Computed values

Crystal & Symmetry & Functional & Result \\
\hline
RbZr$_{2}$OTe$_{2}$ & P4/mmm & DFT-PBEsol & volume of the conventional unit cell 158.3 Å³; number of atoms in the cell 6; volume per atom 26.39 Å³ \\
Li$_{3}$Ga(BO$_{3}$)$_{2}$ & P$\bar{1}$ & DFT-r2SCAN & unit cell volume 232.6 Å³; number of formula units Z 2 \\
HfS3 & P21/m & CHGNet 0.3.0+D3(BJ) (machine-learned potential) & conventional cell volume 155.8 Å³; number of formula units Z 2 \\
Co2Al3 & P-3m1 & DFT-PBEsol & unit cell volume 67.00 Å³; number of atoms in the cell 5 \\
Ti$_{2}$VAu & Ama2 & PET-OMAD-S (machine-learned potential) & cell volume V 243.7 Å³; number of atoms in the cell 16 \\
Janus SnSSe & P3m1 & PET-MAD-S 1.6+D3(BJ) (machine-learned potential) & conventional cell volume (Z = 1) 73.16 Å³; volume per atom 24.39 Å³ \\
AuTl$_{2}$Bi & Cmcm & r2SCAN+rVV10 & unit cell volume (16 atoms) 461.0 Å³ \\
SrPt3In2 & P6/mmm & DFT-PBEsol & unit cell volume 122.8 Å³; number of formula units Z 1 \\
Hf$_{3}$Ti$_{2}$In & Cmmm & PET-OMAD-S (machine-learned potential) & unit cell volume (Z = 2) 237.5 Å³ \\
Y$_{2}$PdZn & P4/mmm & DFT-HSE06 & volume of the conventional unit cell (Z = 1) 88.82 Å³ \\
HgIn15O24 & P-1 & DFT-r2SCAN & cell volume (Z = 1) 528.4 Å³ \\
Co$_{3}$BeP$_{2}$ & P2$_{1}$2$_{1}$2$_{1}$ & DFT-r2SCAN & conventional cell volume 235.4 Å³; number of formula units Z 4 \\